orthorhombic CuPPtSe₂ (Cmc2₁), with the lattice vectors of PtCuPS₂ by PBEsol => average DOS within approximately ±0.2 eV of the Fermi level 0.073 states/eV per atom
B2 CoGa (Pm3̄m), at p = 5 GPa by vdW-DF3-opt2 => average DOS within approximately ±0.2 eV of the Fermi level 0.697 states/eV per atom, mean Fermi velocity ⟨vF⟩ 2.656 10⁵ m/s
La2Ru2Al2C (C2/m) by r2SCAN+SOC => average DOS within approximately ±0.2 eV of the Fermi level 0.540 states/eV per atom
trigonal MoO₂Si (P3m1), at p = 2 GPa by HSE06 => average DOS within approximately ±0.2 eV of the Fermi level 0.232 states/eV per atom, mean Fermi velocity ⟨vF⟩ 8.011 10⁵ m/s
(110) tetragonal Ti₂W surface (I4/mmm), 11.3 Å thin film by optB88-vdW => average DOS within approximately ±0.2 eV of the Fermi level 1.700 states/eV per atom
Mg2Ga3 (R-3m) by HSE06 => average DOS within approximately ±0.2 eV of the Fermi level 0.322 states/eV per atom
rhombohedral Co₂MgRhSc₄ (R3̄m) by HSE06 (remark: doubtful: a missing or small moment may come from starting with too little spin, or none) => average DOS within approximately ±0.2 eV of the Fermi level 0.296 states/eV per atom
orthorhombic AgPt₂Zn (Pmm2) by WC => average DOS within approximately ±0.2 eV of the Fermi level 0.398 states/eV per atom, mean Fermi velocity ⟨vF⟩ 6.511 10⁵ m/s
orthorhombic AlGeLaPt (Cmcm), uniaxial [010] strain of +2% by r2SCAN => average DOS within approximately ±0.2 eV of the Fermi level 0.569 states/eV per atom, E(ε) − E(0) 1.893 meV/atom, applied uniaxial stress (σ > 0 for tension) 1.397 GPa
Zr2TiNbN4 (P4mm), (110) surface, 4.4 Å film by PBEsol => average DOS within approximately ±0.2 eV of the Fermi level 0.582 states/eV per atom
NiSi2 (Fm-3m) by LDA => average DOS within approximately ±0.2 eV of the Fermi level 0.295 states/eV per atom, mean Fermi velocity ⟨vF⟩ 6.732 10⁵ m/s
rhombohedral AuCdNiSr (R3m) by OFR2 => average DOS within approximately ±0.2 eV of the Fermi level 0.478 states/eV per atom, mean Fermi velocity ⟨vF⟩ 5.351 10⁵ m/s
rhombohedral AlBGa₃Sb₅ (R3m) by TASK => average DOS within approximately ±0.2 eV of the Fermi level 0.028 states/eV per atom
cubic CGaTi₃ (Pm3̄m), (001)-plane biaxial strain: +3%, cell clamped out of plane by LDA => average DOS within approximately ±0.2 eV of the Fermi level 0.720 states/eV per atom
rhombohedral Ag₄P₂Sr (R3̄m) by MS-B86bl => average DOS within approximately ±0.2 eV of the Fermi level 0.095 states/eV per atom
orthorhombic CuInNO (Pmc2₁) by r2SCAN+rVV10 => average DOS within approximately ±0.2 eV of the Fermi level 0.533 states/eV per atom
(001) orthorhombic GaMg surface (Cmcm), 10.3 Å thin film by PBEsol (remark: doubtful) => average DOS within approximately ±0.2 eV of the Fermi level 0.458 states/eV per atom
rhombohedral Au₃In₂ (R3̄m) by r2SCAN-L => average DOS within approximately ±0.2 eV of the Fermi level 0.330 states/eV per atom, energy relative to the P3̄m1 phase 26.53 meV/atom
Mo2NbGe2 (P4/mbm) by HSE06 (remark: doubtful) => average DOS within approximately ±0.2 eV of the Fermi level 0.636 states/eV per atom
Ca2SbPtN2 (Pmmm) by mBEEF => average DOS within approximately ±0.2 eV of the Fermi level 0.366 states/eV per atom
trigonal Al₂Hf₂Ni₃Pt (P3m1) by PBEsol => average DOS within approximately ±0.2 eV of the Fermi level 0.591 states/eV per atom
orthorhombic CNZr₂ (Pmma) by rSCAN => average DOS within approximately ±0.2 eV of the Fermi level 0.370 states/eV per atom
monoclinic Al₂Mg₂Zn (P2/m) by AM05 (remark: doubtful) => average DOS within approximately ±0.2 eV of the Fermi level 0.386 states/eV per atom
MgLa2Ag (Fm-3m) by PBEsol+SOC => average DOS within approximately ±0.2 eV of the Fermi level 1.286 states/eV per atom, mean Fermi velocity ⟨vF⟩ 2.915 10⁵ m/s
trigonal Ru₄Ta₂W₃ (P3̄m1) by LDA => average DOS within approximately ±0.2 eV of the Fermi level 1.137 states/eV per atom
BiTaTi₂, thin (110)-oriented layer, slab thickness of about 12 Å by HSE12s => average DOS within approximately ±0.2 eV of the Fermi level 0.567 states/eV per atom
tetragonal Au₂CoNb (P4/mmm), with the lattice vectors of NbIr₂Co by PBEsol => average DOS within approximately ±0.2 eV of the Fermi level 1.582 states/eV per atom, mean Fermi velocity ⟨vF⟩ 2.050 10⁵ m/s, largest atomic spin magnetic moment 0.000 Bohr magnetons
cubic MoNbRuZr (F4̄3m) by r2SCAN => average DOS within approximately ±0.2 eV of the Fermi level 0.791 states/eV per atom, mean Fermi velocity ⟨vF⟩ 4.239 10⁵ m/s, orientationally averaged unscreened plasma frequency 5.793 eV, orientationally averaged ρλ figure of merit 7.625 10⁻¹⁶ Ω m²
trigonal S₂Se₄TaW₂ (P3m1) by TM => average DOS within approximately ±0.2 eV of the Fermi level 0.307 states/eV per atom
cubic MoS₄Tl₄ (P4̄3m) by PBEsol => average DOS within approximately ±0.2 eV of the Fermi level 0.595 states/eV per atom, near-EF spin polarization 2.37 %
orthorhombic CaSSe (Cmcm) by vdW-DF3-opt1 => average DOS within approximately ±0.2 eV of the Fermi level 0.059 states/eV per atom
trigonal ordered ScCuGe₀.₅Sn₀.₅ (P3m1) by LDA => average DOS within approximately ±0.2 eV of the Fermi level 0.196 states/eV per atom